Simulation summary

Formula; Space group; Functional; High-frequency edge of the phonon DOS [1/cm]; Frequency of the highest longitudinal optical (LO) mode at the Γ point [1/cm]; Phonon band centre [1/cm]; Debye temp. (from avg. phonon frequency) [K]; Maximum phonon gap width Δω_max [1/cm]; Zero-point vibrational energy (ZPVE) [meV per atom]
monoclinic K2TeCl6; -; r2SCAN+rVV10; 299; 299; 131; 252; 57; 24.5
AgCuGaF6; C2/c; r²SCAN; 563; 563; 257; 494; 13; 47.9